Simulation summary

compound & space group & system & theory & result \\
\hline
Cu2ScInO4 & P-3m1 & at 300 K & DFT-r2SCAN & cubic forces at classical thermal displacements percent of harmonic 20; four phonon percent of heat carrying phonons scattering 9; tunnelling percent of conductivity 1 \\
orthorhombic K2 Te2 Zn1 & Ibam & temperature: 300 K & r2SCAN+rVV10 & cubic forces at classical thermal displacements percent of harmonic 28; four phonon percent of heat carrying phonons scattering 9; tunnelling percent of conductivity 8 \\
orthorhombic Ga1 N1 O1 Zn1 & Pmc2$_1$ & temperature: 300 K & DFT-r2SCAN & cubic forces at classical thermal displacements percent of harmonic 17; four phonon percent of heat carrying phonons scattering 7; tunnelling percent of conductivity 0.00 \\
hexagonal FeInO3 & P63/mmc & at 300 K & r2SCAN+U & cubic forces at classical thermal displacements percent of harmonic 15; four phonon percent of heat carrying phonons scattering 3; tunnelling percent of conductivity 1 \\
Ce3AgGeS7 & P63 & at 600 K & DFT-r2SCAN & cubic forces at classical thermal displacements percent of harmonic 26; four phonon percent of heat carrying phonons scattering 13; tunnelling percent of conductivity 24 \\
monoclinic As1 P3 & Cm & temperature: 600 K & r2SCAN+rVV10 & cubic forces at classical thermal displacements percent of harmonic 21; four phonon percent of heat carrying phonons scattering 19; tunnelling percent of conductivity 1 \\
trirutile-type magnesium tantalate & - & temperature: 300 K & DFT-r2SCAN & cubic forces at classical thermal displacements percent of harmonic 14; four phonon percent of heat carrying phonons scattering 13; tunnelling percent of conductivity 8 \\
monoclinic F4 Mn1 V1 & P2$_1$/c & temperature: 300 K & r2SCAN+U & cubic forces at classical thermal displacements percent of harmonic 23; four phonon percent of heat carrying phonons scattering 14; tunnelling percent of conductivity 7 \\
triclinic La1 O2 & P$\bar{1}$ & temperature: 300 K & DFT-r2SCAN & cubic forces at classical thermal displacements percent of harmonic 18 \\
tetragonal F2 La2 S1 Se1 & P4mm & temperature: 600 K & DFT-r2SCAN & cubic forces at classical thermal displacements percent of harmonic 21; four phonon percent of heat carrying phonons scattering 10; tunnelling percent of conductivity 13 \\
orthorhombic Cu2 S3 Si1 & Cmc2$_1$ & temperature: 600 K & DFT-r2SCAN & cubic forces at classical thermal displacements percent of harmonic 28; four phonon percent of heat carrying phonons scattering 24; tunnelling percent of conductivity 7 \\
Rb2S3 & Cmc21 & at 300 K & r2SCAN+rVV10 & cubic forces at classical thermal displacements percent of harmonic 25; four phonon percent of heat carrying phonons scattering 11; tunnelling percent of conductivity 13 \\
tetragonal Ga2 Mg1 N4 Si1 & I$\bar{4}$2m & temperature: 600 K & DFT-r2SCAN & cubic forces at classical thermal displacements percent of harmonic 19; four phonon percent of heat carrying phonons scattering 5; tunnelling percent of conductivity 1 \\
Mg3VO4 & Cmmm & at 300 K & r2SCAN+U & cubic forces at classical thermal displacements percent of harmonic 13; four phonon percent of heat carrying phonons scattering 7; tunnelling percent of conductivity 1 \\
Sr5Ga2N4 & Cmce & at 300 K & DFT-r2SCAN & cubic forces at classical thermal displacements percent of harmonic 21; four phonon percent of heat carrying phonons scattering 9; tunnelling percent of conductivity 8 \\
monoclinic Fe3 O8 Si2 & P2$_1$/c & temperature: 300 K & r2SCAN+U & cubic forces at classical thermal displacements percent of harmonic 14; four phonon percent of heat carrying phonons scattering 4; tunnelling percent of conductivity 7 \\